Calculated properties

Within r2SCAN+rVV10, Zr2CO6 (P-1) is found to have a unit cell volume (72 atoms) of 894.2 Å³.
orthorhombic KCuS (Pnma) was studied in r2SCAN+rVV10, where its unit cell volume (12 atoms) equals 343.1 Å³ and its volume per atom equals 28.59 Å³.
Within HSEsol, triclinic MnTiF₆ (P1̄) is found to have a unit cell volume (8 atoms) of 120.3 Å³.
Within BEEF-vdW, orthorhombic MoSe₃ (Cmcm) is found to have a unit cell volume of 421.3 Å³, a number of atoms in the cell of 16 and a volume per atom of 26.33 Å³.
Within PET-OMat-S (machine-learned potential), tetragonal TiWTe₈ (P422) is found to have a unit cell volume of 290.8 Å³, a number of formula units Z of 1 and a volume per atom of 29.08 Å³.
Within r2SCAN+rVV10, monoclinic In₄BAs₃Sb₂ (Cm) is found to have a unit cell volume of 540.1 Å³ and a number of atoms in the cell of 20.
Within Stillinger-Weber (force field), monoclinic Cd₃ZnSe₄ (Cm) is found to have a unit cell volume of 422.1 Å³, a number of formula units Z of 2 and a volume per atom of 26.38 Å³.
tetragonal TaNbCu₃Al₃ (P4mm) was studied in r2SCAN+D3(BJ)-ATM, where its unit cell volume (8 atoms) equals 115.8 Å³.
Within B3LYP, szomolnokite (FeSO₄·H₂O) (C2/c) is found to have a unit cell volume of 386.6 Å³ and a number of formula units Z of 4.
Within hybrid DFT (HSE06), WIr4Al5 (P4/mmm) is found to have a unit cell volume of 136.4 Å³ and a number of atoms in the cell of 10.
Within r2SCAN+rVV10, Sn5Te6 (C2/m) is found to have a unit cell volume of 707.1 Å³ and a number of atoms in the cell of 22.
tetragonal Li₂CaBeN₂ (P4̄2₁m) was studied in DFT (r2SCAN), where its unit cell volume (12 atoms) equals 145.1 Å³ and its volume per atom equals 12.09 Å³.
Within PET-OMat-S (machine-learned potential), tetragonal NdPd₂Sn₂ (I4/mmm) is found to have a unit cell volume (Z = 2) of 230.7 Å³.
Within r2SCAN+rVV10, BaAg2SiTe4 (I222) is found to have a unit cell volume (Z = 2) of 503.4 Å³.
trigonal Ir₂Rh (P3̄m1) was studied in PET-OMAD-S (machine-learned potential), where its unit cell volume equals 41.58 Å³ and its number of formula units Z equals 1.
Within r2SCAN+U, ZnFeI2F2 (I4122) is found to have a unit cell volume of 517.7 Å³, a number of formula units Z of 4 and a volume per atom of 21.57 Å³.